Formula	Symmetry	Case	Functional	Result
calcium platinum copper arsenide Ca3Pt3CuAs4	Pmmm, No. 47	-	r2SCAN meta-GGA	worst-axis ρ0λ 32.9 ×10⁻¹⁶ Ω m²
LaSeF	P-6m2	holes	HSE06+SOC	Seebeck coefficient at room temperature and a carrier concentration of 1e+18 cm⁻³ 474 uV/K; Seebeck coefficient at room temperature and a carrier concentration of 1e+19 cm⁻³ 285 uV/K; Seebeck coefficient at room temperature and a carrier concentration of 1e+20 cm⁻³ 141 uV/K; Seebeck coefficient at room temperature and a carrier concentration of 1e+21 cm⁻³ 46 uV/K
cesium manganese protactinium selenide CsMnPaSe3	Cmcm, No. 63	-	HSE06 hybrid DFT	calculated band gap in one spin channel 2.89 eV
intermetallic Mn2Ru5Co	P3m1, No. 156	-	DFT (PBEsol)	magnetization M 0.07 μB per atom
Hf2Sb2S7	Imm2	-	r2SCAN+rVV10	zz component of the Sb electric-field-gradient tensor in its principal axis system -22.1 ×10²¹ V/m²; ηQ(Sb) 0.48; magnitude of e²qQ/h at the Sb site 290 MHz; highest ν_NQR(Sb) 83.4 MHz
potassium americium tungsten oxide KAmW2O8	C2/m, No. 12	-	r2SCAN meta-GGA	magnetization M 0.00 μB per atom
rubidium calcium magnesium fluoride Rb3CaMg2F9	P-3m1, No. 164	-	HSE06 hybrid DFT	calculated bandgap 9.35 eV
titanium gold arsenide Ti6AuAs2	P-62m, No. 189	-	r2SCAN+D3(BJ)-ATM+SOC	calculated bandgap 0.00 eV